First-principles data

[r2SCAN] SrCaLaSbO6 (Pc): strongest infrared line wavenumber = 345 cm^-1, IR intensity of the most intense mode = 922 km/mol, total intensity of the IR-active modes = 7416 km/mol, highest polar LO phonon frequency = 688 cm^-1
[r2SCAN+rVV10 shifted to the HSE06 gap] SrSb2S4 (P21/c): refractive index in the long-wavelength limit = 2.90, high-frequency dielectric constant ε_∞ = 8.38, index of refraction at 589 nm = 3.37, long-wavelength Δn = 0.359, birefringence at 589 nm = 0.582, absorption threshold for vertical transitions at α = 1 μm⁻¹ = 2.21 eV
[LDA] TiHfGe4 (Amm2): N(E) within ~0.2 eV of E_F = 0.315 states/eV per atom
[r2SCAN] TlSc2P (R-3m): reflectance at 450 nm = 44 %, reflectance at 550 nm = 45 %, reflectance at 633 nm = 49 %, reflectance at 650 nm = 49 %
[r2SCAN] BiPd2Ca2 (Immm): reflectance at 450 nm = 43 %, reflectance at 550 nm = 51 %, reflectance at 633 nm = 52 %, reflectance at 650 nm = 51 %
[r2SCAN+D3(BJ)] Sb3AsS2Se4 (Cm) (remark: doubtful: the cell and its end members may not have kept one structure): mixing enthalpy with respect to R-3m Sb2SSe2 and R-3m As2SSe2 = 8.505 meV per atom
[r2SCAN] BaCuAl (Pnma): absorption cross section per unit volume of a small sphere in water from 400 to 700 nm = 16 μm²/μm³, absorption cross section per unit volume of a small sphere in water from 700 to 1350 nm = 4.2 μm²/μm³
[r2SCAN] Sc4CaSe5 (C2/m): electronic density of states at the Fermi level N(E_F) = 0.48 per eV per atom
[r2SCAN] Ru2PrSi2 (I4/mmm): modulus of rigidity = 86 GPa, Young's modulus = 214 GPa
[r2SCAN] D019 Ir3W: Re(ε) at 633 nm = 16, imaginary permittivity ε″ at 633 nm = 30
[r2SCAN+rVV10] IrAsS4 (C2/m), at 600 K: lattice component of thermal conductivity (κ_l) = 11 W m-1 K-1, lattice thermal conductivity without isotope scattering = 11 W m-1 K-1, lattice thermal conductivity including grain-boundary scattering (100 nm grains) = 7.4 W m-1 K-1, lattice thermal diffusivity = 5.3 mm²/s, C_V/V = 2.08 MJ/(m³ K), anharmonic phonon line width in % of frequency (heat-capacity-weighted average) = 1.5
[r2SCAN] La3AsO3 (C2/m), (10-2) surface, ending in LaO3 over La: mean of the two principal surface stresses (tension positive) = 1.6 N/m
[PBEsol+DMFT] PdCo4Pt (P3m1): max. long-lived d moment (PM state) = 1.165 μB, largest instantaneous d-shell moment m_inst = 1.750 μB, quasiparticle mass enhancement factor m*/m_b = 2.528
[r2SCAN] AgPd2Sc2 (C2/c): scandium electric field gradient (V_zz) = 0.94 ×10²¹ V/m², asymmetry parameter of the electric field gradient at Sc = 0.93, magnitude of the Sc quadrupole coupling constant = 4.99 MHz, position of the highest-frequency peak in the scandium NQR spectrum = 0.970 MHz, palladium electric field gradient (V_zz) = 11.4 ×10²¹ V/m², asymmetry parameter of the electric field gradient at Pd = 0.77
[r2SCAN] copper metaborate CuB2O4: calculated E_g^dir = 1.45 eV [lab value: optical gap 3.8 eV (onset of charge-transfer absorption; weaker crystal-field absorption at 1.35-2.5 eV)]
[r2SCAN] RuTaZr2 (Imm2): interband ε_2 at 3 eV = 19, interband ε_2 at 5 eV = 14
[r2SCAN] Al6Fe6Nb (Immm): Fe–Fe nearest-neighbor distance = 2.44 Å, d_NN(Fe–Al) = 2.52 Å, d_NN(Nb–Al) = 2.79 Å
[PET-OMat-S+D3(BJ) (machine-learned potential)] 1T-ZrS2 (P-3m1): cell volume per atom = 21.8 Å3/atom
[r2SCAN] Pd8Zn3As2 (Cmmm): 4d-projected electron count per Pd site in the occupied bands = 9.4, mean energy of the filled palladium 4d states measured from the Fermi level = -3.14 eV, 3d-projected electron count per Zn site in the occupied bands = 10, mean energy of the filled zinc 3d states measured from the Fermi level = -7.30 eV, 4s-projected electron count per As site in the occupied bands = 1.6, mean energy of the filled arsenic 4s states measured from the Fermi level = -11.98 eV
[r2SCAN+U] FeBi12O20 (I222): cell volume per atom = 16.1 Å3/atom
[r2SCAN] UAlLaO6 (P-31c): energy above the hull (EAH) = 79 meV per atom, energy of cohesion = 6.75 eV/atom, D_calc = 6.60 g cm⁻³, E_form (SOC) = -3.443 eV/atom
[r2SCAN] Ti3C2Ge (P63/mmc): a-axis lattice constant = 3.091 Å, lattice constant c = 17.80 Å, D_calc = 5.418 g cm⁻³, average distance from each atom to its closest neighbor = 2.215 Å, smallest first-neighbour distance of carbon = 2.087 Å, maximum first-shell bond length around carbon = 2.197 Å [lab value: a = 3.07, c = 17.76 Å, density 5.55 g/cm³ (theoretical density from lattice parameters)]
[r2SCAN+rVV10] cubic LiBr(110)/orthorhombic Ca2SnO4(101): work per unit area to separate the interface into two free surfaces = 0.868 J m⁻², shortest nearest-neighbor distance across the interface = 1.88 Å, interfacial dipole energy = 1.14 eV
[r2SCAN with spin–orbit coupling] MoO3 (R3c), holes: peak thermoelectric power factor per relaxation time at 300 K = 40 ×10¹⁰ W/(m K² s), peak thermoelectric power factor per relaxation time at 600 K = 67 ×10¹⁰ W/(m K² s), peak thermoelectric power factor per relaxation time at 900 K = 77 ×10¹⁰ W/(m K² s)
[HSE06] bixbyite In2O3 (Ia-3), F on O's site next to a vacancy of In (remark: shallow levels aren't counted): minimum stable defect charge q = -2 e
[r2SCAN] Li4In3RhO8 (R-3m): energy above the hull (EAH) = 26 meV per atom, energy of cohesion = 4.40 eV/atom, D_calc = 5.97 g cm⁻³
[r2SCAN+SOC] Pd6TiHf (P4/mmm), 2 + 2 superlattice: N(E) within ~0.4 eV of E_F = 0.619 states/eV per atom
[r2SCAN] Ni5Gd (P6/mmm): Ni–Ni nearest-neighbor distance = 2.41 Å, d_NN(Gd–Ni) = 2.81 Å
[r2SCAN] Pt3MgSc2 (P4/mmm): average Bader charge of Sc = 1.69 e, average Bader charge of Mg = 1.62 e, average Bader charge of Pt = -1.67 e
[an estimate of Ce³⁺'s light (r2SCAN+U ΔSCF and a learned potential's force constants, scaled to measurement)] cubic Y2O3 (Ia-3): predicted energy of the 5d–4f luminescence of Ce³⁺ = 2.00 eV
[r2SCAN+rVV10 with HSE06 band edges] In2Sr3P4 (Pnnm), point defect Mg_In (remark: further charges may be stable): no. of unpaired e⁻ (charge 0) = 1, no. of unpaired e⁻ (charge -1) = 0.00
[r2SCAN] CsCr5Se8 (C2/m), at 600 K: cutoff frequency for 50% of the phonon heat transport in 100 nm grains = 67 cm^-1, cutoff frequency for 90% of the phonon heat transport in 100 nm grains = 128 cm^-1